Q: What does r2SCAN give for Fe₂Pt [No. 141]?
A: The cell volume (24 atoms) is 321.4 Å³.

Q: What does r2SCAN give for NaMoF4 [P21/c]?
A: The unit cell volume (Z = 4) is 334.1 Å³.

Q: What does optB88-vdW give for BaZnBiBr [No. 166]?
A: The unit cell volume (hexagonal axes, 24 atoms) is 824.7 Å³.

Q: What does HISS+SOC give for MgIn₃ [No. 221]?
A: The unit cell volume (4 atoms) is 96.88 Å³ and the volume per atom is 24.22 Å³.

Q: What does r2SCAN+rVV10 give for KNiBrCl₂ [No. 123]?
A: The conventional cell volume (5 atoms) is 115.4 Å³ and the volume per atom is 23.08 Å³.

Q: What does r2SCAN+D3(BJ)-ATM give for Ba₂AlSbO₆ [No. 123]?
A: The volume of the conventional unit cell is 127.5 Å³ and the number of atoms in the cell is 10.

Task: estimate the PBE result for Mn3Fe3O8 [R-3m] (remark: not the ground state).
Answer: volume of the unit cell (hexagonal axes, 42 atoms) 464.1 Å³

Task: estimate the PBEsol result for Ba₂InTaO₆ [No. 123].
Answer: unit cell volume 142.4 Å³, number of formula units Z 1 and volume per atom 14.24 Å³

Q: What does r2SCAN give for MgPbSeS [No. 1]?
A: The conventional cell volume is 212.0 Å³ and the number of formula units Z is 2.

Q: What does PBEsol give for L12 VIr₃?
A: The cell volume (Z = 1) is 54.65 Å³.

Task: estimate the PET-MAD-S 1.6 (machine-learned potential) result for wurtzite H₄NF.
Answer: volume of the conventional unit cell (12 atoms) 120.5 Å³

Q: What does r2SCAN give for GeSiSO₃ [No. 1]?
A: The cell volume V is 103.1 Å³ and the number of formula units Z is 1.

Task: estimate the PET-MAD-S 1.6 (machine-learned potential) result for HfTaAlC [No. 164].
Answer: conventional cell volume (Z = 2) 122.2 Å³

Task: estimate the optB86b-vdW result for Ge2S3 [R-3].
Answer: unit cell volume (hexagonal axes, 30 atoms) 733.2 Å³

Task: estimate the PBEsol result for ordered Mo₀.₅W₀.₅Ge₂ [No. 65].
Answer: cell volume V (12 atoms) 178.7 Å³ and volume per atom 14.89 Å³

Task: estimate the r2SCAN+SOC result for Zr2Ti2PdAu [I-4m2].
Answer: unit cell volume (24 atoms) 446.3 Å³ and volume per atom 18.59 Å³

Task: estimate the r2SCAN result for La2AgSn [Fm-3m].
Answer: unit cell volume (16 atoms) 473.8 Å³ and volume per atom 29.61 Å³

Task: estimate the r2SCAN+rVV10 result for LiSbBr4 [P2/m].
Answer: unit-cell volume 173.5 Å³ and number of atoms in the cell 6

Q: What does r2SCAN give for SbNO [No. 9]?
A: The volume of the conventional unit cell (Z = 4) is 241.3 Å³.

Q: What does r2SCAN give for Ti2PdZn [P4/mmm]?
A: The unit-cell volume is 61.72 Å³ and the number of formula units Z is 1.

Q: What does r2SCAN give for CaCu4As2 [R-3m]?
A: The unit cell volume (hexagonal axes) is 332.8 Å³, the number of formula units Z is 3 and the volume per atom is 15.85 Å³.

Task: estimate the r2SCAN+rVV10 result for NiPdAs [No. 189].
Answer: unit cell volume (9 atoms) 122.6 Å³

Q: What does PET-OMat-S (machine-learned potential) give for Hf₂TaC₃ [No. 164]?
A: The cell volume is 72.24 Å³ and the number of atoms in the cell is 6.

Task: estimate the PET-OMAD-S+D3(BJ) (machine-learned potential) result for Na₃Cl₂Br [No. 164].
Answer: volume of the unit cell (Z = 1) 132.3 Å³